Computed values

Q: What does r2SCAN+rVV10 give for Hg3SbAsS3 (space group P3)?
A: The net magnetic moment μ is 0.0 Bohr magnetons per atom.

Task: estimate the r2SCAN+U result for Li3VF6 (space group C2/m) (remark: the magnetic order is undecided).
Answer: net magnetic moment μ 0.2 Bohr magnetons per atom

Task: estimate the r2SCAN result for Zr2Nb5Zn (space group P4mm).
Answer: net magnetic moment μ 0.0 Bohr magnetons per atom

Q: What does r2SCAN+D4 give for W3Te2Br2 (space group P-1)?
A: The net magnetic moment μ is 0.0 Bohr magnetons per atom.

Q: What does r2SCAN give for K7NbSiSe8 (space group P-4)?
A: The net magnetic moment μ is 0.0 Bohr magnetons per atom.

Task: estimate the r2SCAN result for YHf9Re3Os (space group P63/mmc).
Answer: net magnetic moment μ 0.0 Bohr magnetons per atom

Q: What does r2SCAN give for Rb2W4O13 (space group P21/c)?
A: The net magnetic moment μ is 0.0 Bohr magnetons per atom.

Q: What does r2SCAN+rVV10 give for LuAuO2 (space group P63/mmc)?
A: The net magnetic moment μ is 0.0 Bohr magnetons per atom.

In experiments on Fe2O3 (phase not stated), the saturation moment per atom is 0.48 μB (saturation moment at 0 K, printed per Fe atom, ferromagnetic form).
Q: What does r2SCAN give for Fe2O3 (space group C2/m)?
A: The net magnetic moment μ is 0.0 Bohr magnetons per atom.

Q: What does r2SCAN give for K2CrAs2 (space group Cmcm)?
A: The net magnetic moment μ is 0.0 Bohr magnetons per atom.

Task: estimate the r2SCAN result for Sr2Au3Cd14 (space group R-3m).
Answer: net magnetic moment μ 0.0 Bohr magnetons per atom

Q: What does PBE give for In2S3 (space group R-3c)?
A: The net magnetic moment μ is 0.0 Bohr magnetons per atom.

Task: estimate the r2SCAN+rVV10 result for CsAu4Sb2 (space group Pbam).
Answer: net magnetic moment μ 0.0 Bohr magnetons per atom

Q: What does r2SCAN give for ordered Cs0.5K0.5FeSe2 (space group C2)?
A: The net magnetic moment μ is 0.0 Bohr magnetons per atom.

Q: What does r2SCAN give for ordered SrMg1.2Hg0.8P2 (space group C2/m)?
A: The net magnetic moment μ is 0.0 Bohr magnetons per atom.

Task: estimate the HSE06 result for RbMn2Zn2As3 (space group P4mm).
Answer: net magnetic moment μ 0.0 Bohr magnetons per atom